DFT results

When MgZn3Bi2Sb2N8 [P1] is calculated with MACE-MPA-0+D3(BJ) (machine-learned potential) (remark: doubtful: it relaxed to a cell whose proportions differ from the given one's by over 8%), the unit cell volume (16 atoms) is 235.8 Å³.
We ran PET-OMAD-S (machine-learned potential) on Bi$_7$Sb [R3m, no. 160] and found that its unit cell volume (hexagonal axes, 24 atoms) is 813.5 Å³ and its volume per atom is 33.90 Å³.